First-principles data

- CaNdSc4O8 (P21/c): r2SCAN (remark: 4f moments left out) magnetic moment 0.00 Bohr magnetons per atom
- arsenic(III) oxide (P21): r²SCAN+rVV10 magnetic moment 0.00 Bohr magnetons per atom